compound	space group	case	theory	remark	formation energy [eV/atom]	measured
1T-NbS2	-	-	r2SCAN+rVV10	-	-1.18	NbS2 (phase not stated): formation enthalpy = -356 kJ/mol, or -1.23 eV/atom (298.15 K)
Cs2KRhF6	No. 225	-	GGA-PBEsol	-	-2.44	-
Be2PAt	No. 122	-	GGA-PBEsol	-	-0.23	-
HfZr2TiO8	No. 35	-	GGA-PBEsol	-	-3.36	-
Ni2Al5	No. 15	-	r²SCAN	-	-0.42	-
Ga5P2AsSb2	No. 160	-	DFT-LDA	doubtful: it includes the strain energy of another functional's geometry	-0.20	-
CaAu7	Fm-3m	-	r²SCAN	-	-0.23	-
zircon-type DyVO4	-	-	revPBE+D3	-	-2.94	-
TiWPt6	No. 187	-	HSE	-	-0.65	-
Hf3Ru2Ni	No. 139	ordered I4/mmm structure with 56% unlike-atom pairs	vdW-DF-C09	doubtful: it includes the strain energy of another functional's geometry	-0.63	-
InGa2AlAs4	No. 121	-	GGA-PBEsol	-	-0.30	-
orthorhombic LiInSe2	-	-	r²SCAN	-	-1.05	-
TaNb	Cmmm	-	r²SCAN	-	0.00	-
V2Ru2Ga	No. 63	-	r²SCAN	-	-0.41	-
La5Y11O24	No. 1	-	r²SCAN	-	-3.79	-
K4MnMo4O15	P-3	-	r2SCAN+U	-	-2.15	-